First-principles data

| Compound | Space group | Theory | Remark | Result |
|---|---|---|---|---|
| Sc2Ir5GaB2 | P4/mbm | r²SCAN | - | unit cell volume 266.4 Å³; number of formula units Z 2 |
| α-tin | No. 227 | AM05 | - | cell volume V 281.8 Å³; number of atoms in the cell 8 |
| Ba2SrAlO | P4/mmm | HISS | - | unit-cell volume (5 atoms) 155.2 Å³ |
| Cd4MgS3Te2 | R3m | SevenNet-0+D3(BJ) (machine-learned potential) | - | unit cell volume (hexagonal axes) 842.2 Å³; number of formula units Z 3 |
| H2Sb2HfO6 | No. 164 | CHGNet 0.3.0+D3(BJ) (machine-learned potential) | doubtful: it relaxed to a cell whose proportions differ from the given one's by over 8% | unit cell volume 153.1 Å³; number of atoms in the cell 11 |
| KF5 | No. 42 | vdW-DF3-opt2 | - | volume of the unit cell 352.3 Å³; number of atoms in the cell 24 |
| beta-cristobalite silica | No. 227 | PET-OMat-S (machine-learned potential) | - | unit cell volume 414.9 Å³; number of atoms in the cell 24 |
| Zr3MnO | Pm-3m | GGA-PBEsol | - | unit cell volume (Z = 1) 83.99 Å³; volume per atom 16.80 Å³ |
| indium antimonate (InSbO4) | No. 14 | HSE12s | - | volume of the unit cell (12 atoms) 143.1 Å³ |
| PdTa2O6 | No. 136 | SevenNet-0 (machine-learned potential) | - | cell volume (18 atoms) 223.0 Å³ |
| B3PAsSb | No. 156 | PET-MAD-S 1.6 (machine-learned potential) | - | unit cell volume 86.54 Å³; number of atoms in the cell 6 |
| WPd3Rh5 | No. 44 | GGA-PBEsol | - | cell volume V (Z = 2) 251.7 Å³ |
| SrAg2GeS4 | No. 23 | r²SCAN | - | volume of the conventional unit cell (16 atoms) 361.9 Å³ |
| Li3RhO4 | No. 65 | DFT-LDA | not the ground state | unit cell volume (16 atoms) 132.8 Å³ |
| Ti2FeIrCo2Al2 | No. 115 | r²SCAN | doubtful | unit cell volume 102.3 Å³; number of formula units Z 1; volume per atom 12.79 Å³ |
| Sr15MgSn16O48 | No. 121 | HSE | - | unit-cell volume 2091 Å³; number of formula units Z 2 |
| Sr6Mn2TiGe3O18 | No. 156 | r²SCAN | - | unit cell volume (30 atoms) 333.9 Å³; volume per atom 11.13 Å³ |
| TaNbWMn | No. 44 | MACE-MPA-0 (machine-learned potential) | - | unit-cell volume (8 atoms) 127.4 Å³ |
| MoCo5Si4 | No. 123 | MACE-MPA-0 (machine-learned potential) | - | unit cell volume (10 atoms) 109.2 Å³ |
| HgIn4Sb4Te | No. 8 | PET-OMAD-S (machine-learned potential) | - | cell volume (20 atoms) 692.8 Å³ |
| TaRu3Co2Al4 | No. 38 | GGA-PBEsol | - | cell volume V (Z = 2) 261.1 Å³ |
| Ca4As7P | No. 8 | optB88-vdW | - | cell volume V 555.7 Å³; number of atoms in the cell 24; volume per atom 23.15 Å³ |
| Ga2TeS | P63mc | r2SCAN+D3(BJ) | - | cell volume V 207.1 Å³; number of formula units Z 2 |
| WBO3 | P63/m | r2SCAN+U | - | unit-cell volume 118.2 Å³; number of atoms in the cell 10 |
| NaLiTa2O6 | R3 | MACE-MPA-0 (machine-learned potential) | - | unit cell volume (hexagonal axes) 351.5 Å³; number of formula units Z 3 |
| MgRh5Zn4 | P4/mmm | r²SCAN | - | volume of the unit cell 135.8 Å³; number of formula units Z 1; volume per atom 13.58 Å³ |
| CdTe | P42/mnm | bond-order (force field) | - | unit cell volume 291.9 Å³; number of atoms in the cell 8 |
| InTeS | No. 14 | GGA-PBEsol | - | unit cell volume (12 atoms) 325.3 Å³; volume per atom 27.11 Å³ |
| TiHfV2N4 | No. 156 | r²SCAN | - | unit cell volume (8 atoms) 90.64 Å³ |
| CaAl12Si4O27 | No. 147 | r²SCAN | - | unit cell volume 389.8 Å³; number of formula units Z 1 |
| AlBN2 | No. 187 | rev-vdW-DF2 | - | unit cell volume (Z = 1) 49.42 Å³; volume per atom 12.35 Å³ |
| PbMgSSe | No. 115 | r²SCAN | - | conventional cell volume 244.0 Å³; number of atoms in the cell 8 |